Formula & Space group & Theory & Result \\
\hline
PH3S & P-1 & r2SCAN+D4 & unit-cell volume (Z = 4) 295.4 Å³ \\
tetragonal TaCu2Al & No. 123 & DFT-PBEsol & unit-cell volume (4 atoms) 54.42 Å³ \\
monoclinic Sr2CuAsO & No. 11 & DFT-PBEsol & unit-cell volume (Z = 2) 206.4 Å³ \\
orthorhombic BaEuAl8 & No. 65 & MACE-MPA-0 (machine-learned potential) & unit-cell volume (20 atoms) 446.4 Å³; volume per atom 22.32 Å³ \\
rhombohedral La8PtSe4S3 & No. 166 & r2SCAN+rVV10 & unit-cell volume (hexagonal axes) 1302 Å³; number of formula units Z 3 \\
CrB-type ThRu & - & rev-vdW-DF2 & unit-cell volume (Z = 4) 177.4 Å³ \\
SnCd3SeTe3 & Amm2 & DFT-PBEsol & unit-cell volume 501.2 Å³; number of formula units Z 2; volume per atom 31.32 Å³ \\
SrAuIn & Pnma & DFT-r2SCAN & unit-cell volume (Z = 4) 315.4 Å³ \\
cubic MgAg & No. 221 & DFT (LDA) & unit-cell volume (2 atoms) 33.86 Å³; volume per atom 16.93 Å³ \\
Be2Al2Si2P3N3 & P1 & PET-OMat-S+D3(BJ) (machine-learned potential) & unit-cell volume 149.5 Å³; number of formula units Z 1 \\
tetragonal CaY2SnN & No. 123 & DFT-r2SCAN & unit-cell volume 111.1 Å³; number of formula units Z 1 \\
chalcopyrite ZnGeAs2 & - & DFT-r2SCAN & unit-cell volume (16 atoms) 360.5 Å³; volume per atom 22.53 Å³ \\